PBEsol run on lautite (CuAsS) (space group Pnma) finished: unit cell volume = 227.2 Å³, number of atoms in the cell = 12, volume per atom = 18.93 Å³